Ca3Y2Pd5 (P4/mmm), interstitial H by r2SCAN => binding energy of one added H atom 0.54 eV, volume that one added H atom takes up 2.7 Å³, change of the cell's net moment with one H atom added 0.00 μB
Ir6Sn5B2 (P-62m), interstitial H by r2SCAN => binding energy of one added H atom -0.77 eV, volume that one added H atom takes up 7.0 Å³, change of the cell's net moment with one H atom added 0.00 μB